DFT-PBEsol gives Cs$_{4}$ZnHgCl$_{8}$ (Pm, monoclinic) a volume of the conventional unit cell of 475.0 Å³ and a number of formula units Z of 1.

r2SCAN+rVV10 predicts that K$_{2}$PtTe$_{2}$ (Immm, orthorhombic) has a unit cell volume (10 atoms) of 336.0 Å³.

rev-vdW-DF2 predicts that PtTa$_{2}$Te$_{6}$ (C2/m, monoclinic) has a unit cell volume of 476.9 Å³, a number of atoms in the cell of 18 and a volume per atom of 26.50 Å³.

rMS-RPBEl predicts that Cd$_{2}$SnS$_{2}$Te (I4/mmm, tetragonal) has a cell volume of 299.5 Å³ and a number of formula units Z of 2.

DFT (r2SCAN) gives Ta3C2As2 (R-3m) a unit cell volume (hexagonal axes) of 302.2 Å³ and a number of atoms in the cell of 21.

Stillinger-Weber (force field) predicts that Zn$_{5}$S$_{4}$Se (R3m, rhombohedral) has a volume of the unit cell (hexagonal axes) of 613.0 Å³, a number of formula units Z of 3 and a volume per atom of 20.43 Å³.

PET-OMat-S (machine-learned potential) gives In$_{2}$AlAs$_{2}$Sb (Imm2, orthorhombic) a volume of the unit cell of 356.3 Å³ and a number of formula units Z of 2.

optB88-vdW gives C (carbon) (Fd$\bar{3}$m, cubic) a cell volume V (8 atoms) of 45.75 Å³.

DFT (r2SCAN) gives MgSnZn$_{2}$O$_{4}$ (P2/m, monoclinic) a unit cell volume of 93.24 Å³ and a number of atoms in the cell of 8.

PET-OMat-S (machine-learned potential) gives Ni$_{2}$GeSi (Pmn2$_{1}$, orthorhombic) a unit-cell volume of 102.9 Å³ and a number of atoms in the cell of 8.

r2SCAN+rVV10 predicts that CsFeTe$_{2}$ (I4/mcm, tetragonal) has a unit cell volume of 565.6 Å³, a number of formula units Z of 4 and a volume per atom of 35.35 Å³.

DFT-PBEsol predicts that NbNi$_{4}$Ga (C2/m, monoclinic) has a cell volume V of 144.5 Å³ and a number of formula units Z of 2.

DFT-PBEsol gives ZrPtZn (P$\bar{6}$2m, hexagonal) a cell volume of 152.9 Å³ and a number of formula units Z of 3.

PET-OMat-S (machine-learned potential) gives W$_{2}$MoC$_{3}$ (Cm, monoclinic) a volume of the conventional unit cell (12 atoms) of 126.2 Å³.

DFT (r2SCAN) predicts that Li$_{2}$B$_{4}$O$_{7}$ (LTB) (C2, monoclinic) has a unit cell volume (Z = 2) of 250.6 Å³ and a volume per atom of 9.640 Å³.

DFT (r2SCAN) gives Ge3P4 (P31c) a cell volume (28 atoms) of 619.6 Å³.

hybrid DFT (HSE06) gives Fr4HgP2 (C2/m) a volume of the unit cell (Z = 2) of 668.8 Å³.

DFT-PBE predicts that NiNbTe$_{2}$ (Pmna, orthorhombic) has a volume of the conventional unit cell (Z = 4) of 391.7 Å³ and a volume per atom of 24.48 Å³.

r2SCAN+rVV10 gives CsDyCdTe3 (Cmcm) a conventional cell volume (24 atoms) of 882.7 Å³.

hybrid DFT (HSE06) predicts that Zr6Ga2FeN3 (C2/m) has a unit-cell volume (24 atoms) of 382.2 Å³.

DFT (LDA) predicts that Sc$_{3}$AlAs$_{4}$S$_{16}$ (I$\bar{4}$, tetragonal) has a cell volume of 1071 Å³ and a number of atoms in the cell of 48.

TM predicts that ScInCdSe$_{3}$ (Cmcm, orthorhombic) has a unit-cell volume (Z = 4) of 594.7 Å³ and a volume per atom of 24.78 Å³.

r2SCAN+rVV10 gives KCdInSe$_{3}$ (Cc, monoclinic) a unit cell volume (Z = 16) of 2884 Å³ and a volume per atom of 30.04 Å³.

DFT-PBEsol gives rhombohedral perovskite LaCuO$_{3}$ a cell volume (hexagonal axes) of 338.8 Å³ and a number of formula units Z of 6.